Computed values

Compound, Method, Remark, Result
tantalum diboride (10-11) (P6/mmm)/lanthanum bismuthide (100) (Fm-3m) stack, r2SCAN+rVV10, -, interfacial work of separation 1.45 J m⁻²; smallest cross-interface atomic separation 2.66 Å; Φ(TaB2) − Φ(LaBi) 0.669 eV
"potassium lutetium sulfide (10-14) (R-3m)/molybdenum diselenide (0001) (P63/mmc) stack, lattice match 2", r2SCAN+rVV10, -, interfacial work of separation 0.334 J m⁻²; smallest cross-interface atomic separation 3.44 Å; interfacial dipole -0.249 eV
scandium(III) sulfide (001) (Fddd)/GST(0001) (P-3m1) stack, r2SCAN+rVV10, -, interfacial work of separation 0.39 J m⁻²; smallest cross-interface atomic separation 3.21 Å; interfacial dipole 0.35 eV
platinum silicide (101) (Pnma)/niobium diarsenide (20-1) (C2/m) stack, r2SCAN+rVV10, -, interfacial work of separation 2.08 J m⁻²; smallest cross-interface atomic separation 2.34 Å; Φ(PtSi) − Φ(NbAs2) 0.09 eV
silicon carbide (110) (F-43m)/barium titanate (100) (Amm2) stack, r2SCAN+rVV10, -, interfacial work of separation 2.48 J m⁻²; smallest cross-interface atomic separation 1.68 Å; interfacial dipole 1.81 eV
InGaSb2(100) (P-4m2) [zincblende (110)]/Bi2In4S9(001) (P21/m) stack, r2SCAN+rVV10, -, interfacial work of separation 0.589 J m⁻²; smallest cross-interface atomic separation 2.30 Å; interfacial dipole -0.473 eV
potassium nitrate (11-20) (R3m)/molybdenum disulfide (0001) (P63/mmc) stack, r2SCAN+rVV10, -, interfacial work of separation 0.222 J m⁻²; smallest cross-interface atomic separation 3.06 Å; interfacial dipole -0.0376 eV
Gd2BiO2(103) (I4/mmm)/PdCoO2(01-12) (R-3m) stack, r2SCAN+rVV10, -, interfacial work of separation 1.47 J m⁻²; smallest cross-interface atomic separation 1.92 Å; Φ(Gd2BiO2) − Φ(PdCoO2) -1.10 eV
SrMg2As2(0001) (P-3m1)/thallium monoselenide (110) (I4/mcm) stack, r2SCAN+rVV10, -, interfacial work of separation 0.41 J m⁻²; smallest cross-interface atomic separation 2.74 Å; interfacial dipole -0.02 eV
Pnma PdSi(011) on P42/mnm ZnF2(101), r2SCAN+rVV10, this method failed a lab check: work of separation, interfacial work of separation 0.968 J m⁻²
barium oxide (100) (Fm-3m)/barium titanate (100) (Amm2) stack, r2SCAN+rVV10, -, interfacial work of separation 3.10 J m⁻²; smallest cross-interface atomic separation 1.94 Å; interfacial dipole -3.05 eV
zirconium silicate (100) (I41/amd)/titanium dioxide (110) (P42/mnm) stack, r2SCAN+rVV10, -, interfacial work of separation 0.694 J m⁻²; smallest cross-interface atomic separation 2.10 Å; interfacial dipole -0.564 eV
"Pm-3m Sr3SnO(100) on Pnma GeSe(100), fit 2", r2SCAN+rVV10, this method failed a lab check: work of separation, interfacial work of separation 1.05 J m⁻²
cadmium telluride (110) (F-43m)/bismuth sulfide (100) (Pnma) stack, r2SCAN+rVV10, -, interfacial work of separation 0.215 J m⁻²; smallest cross-interface atomic separation 2.71 Å; interfacial dipole 0.0947 eV
cobalt monosilicide (110) (P213)/silver indium sulfide (101) (I-42d) stack, r2SCAN+rVV10, this method failed a lab check: work of separation, interfacial work of separation 1.39 J m⁻²
dimolybdenum nitride (101) (I41/amd)/ScAlN2(100) (Pmc21) [wurtzite (11-20)] stack, r2SCAN+rVV10, this method failed a lab check: work of separation, interfacial work of separation 3.32 J m⁻²